Al₃Pt₂ in P-3m1 was studied in r2SCAN, where its unit cell volume equals 79.70 Å³ and its number of atoms in the cell equals 5.
Within MACE-MPA-0 (machine-learned potential), Rh2Sb in Fm-3m is found to have a unit cell volume (Z = 4) of 218.7 Å³.
Within rVV10, C₄H₉As₇ in P2₁/m is found to have a unit cell volume (40 atoms) of 630.3 Å³ and a volume per atom of 15.76 Å³.
NiAu₅ in P4/mmm was studied in HISS, where its unit cell volume (6 atoms) equals 97.60 Å³ and its volume per atom equals 16.27 Å³.
Within N12, OsBeSi in I4mm is found to have a unit cell volume (Z = 2) of 67.21 Å³.
Within LDA, Ni₂Pd in P-3m1 is found to have a unit cell volume of 34.90 Å³ and a number of atoms in the cell of 3.
Within r2SCAN, Al₉Pd₂Sr in P6/mmm is found to have a unit cell volume of 229.0 Å³ and a number of formula units Z of 1.
Al₄TaTi in Amm2 was studied in PET-OMAD-S (machine-learned potential), where its unit cell volume equals 187.7 Å³, its number of atoms in the cell equals 12 and its volume per atom equals 15.64 Å³.
Within PET-OMat-S (machine-learned potential), Pt₄Rh₃Mo in I4/mmm is found to have a unit cell volume (Z = 2) of 239.4 Å³.
Within r2SCAN, NbSc₂N₃ in Pnma is found to have a unit cell volume (Z = 4) of 263.3 Å³.
Ag2HfSiO5 in Pna21 was studied in r2SCAN, where its unit cell volume (Z = 4) equals 456.8 Å³.
ordered Cs₀.₅Rb₀.₅H in P4/mmm was studied in optB88-vdW, where its unit cell volume (4 atoms) equals 118.0 Å³ and its volume per atom equals 29.50 Å³.
Sn₂SiGeTe₈ in Imm2 was studied in PBEsol, where its unit cell volume equals 748.0 Å³ and its number of formula units Z equals 2.
AlCu₂Hf in P6₃/mmc was studied in PBEsol, where its unit cell volume (8 atoms) equals 118.2 Å³.
NiAs-type SnIr was studied in PBE, where its unit cell volume equals 79.26 Å³ and its number of formula units Z equals 2.
Within SCAN, anatase titanium dioxide is found to have a unit cell volume (12 atoms) of 136.8 Å³.
Within MACE-MPA-0+D3(BJ) (machine-learned potential), Hg₂AgI₅ in P1 is found to have a unit cell volume (8 atoms) of 312.1 Å³.
Within PBEsol, AuPd₂Mn₃ in Cmmm is found to have a unit cell volume of 176.4 Å³, a number of atoms in the cell of 12 and a volume per atom of 14.70 Å³.
Within r2SCAN, Nb₂TiSb in Ama2 is found to have a unit cell volume (Z = 4) of 290.2 Å³ and a volume per atom of 18.14 Å³.
Tl2Hg3S4 in C2/c was studied in r2SCAN, where its unit cell volume (Z = 4) equals 967.3 Å³.
Within r2SCAN+rVV10, Fe₄O₆·3H₂O in P1 is found to have a unit cell volume of 159.4 Å³, a number of formula units Z of 1 and a volume per atom of 8.390 Å³.
Within vdW-DF3-opt2, GaNaS₂ in C2/c is found to have a unit cell volume (Z = 4) of 337.6 Å³.
Within PBE, Ra₂CsBr₅ in I4/mcm is found to have a unit cell volume of 1356 Å³, a number of atoms in the cell of 32 and a volume per atom of 42.37 Å³.
Within r2SCAN+rVV10, Sn₂CrHf₆ in P-62m is found to have a unit cell volume (Z = 1) of 186.4 Å³.
MoNbSe₄ in Cm was studied in GFN1-xTB (tight binding), where its unit cell volume (12 atoms) equals 219.9 Å³ and its volume per atom equals 18.32 Å³.
In₂Ca₈O₁₁ in C2/m was studied in r2SCAN, where its unit cell volume (84 atoms) equals 1126 Å³.
Within LDA+U, 1T-Gd₂CCl₂ is found to have a unit cell volume of 107.0 Å³, a number of atoms in the cell of 5 and a volume per atom of 21.40 Å³.
Within r2SCAN, V4CoNi4 in I4/mmm is found to have a unit cell volume of 207.2 Å³ and a number of atoms in the cell of 18.
Within PBE, PrMn8Co4 in I4/mmm is found to have a unit cell volume of 332.0 Å³ and a number of formula units Z of 2.
Within r2SCAN, rock-salt indium nitride in Fm-3m is found to have a unit cell volume of 100.8 Å³ and a number of formula units Z of 4.
Within PBEsol, AgKO₂ in C2/c is found to have a unit cell volume (16 atoms) of 312.8 Å³ and a volume per atom of 19.55 Å³.
Co₃LaB₄O₁₂ in R32 was studied in PBEsol, where its unit cell volume (hexagonal axes, Z = 3) equals 553.6 Å³ and its volume per atom equals 9.227 Å³.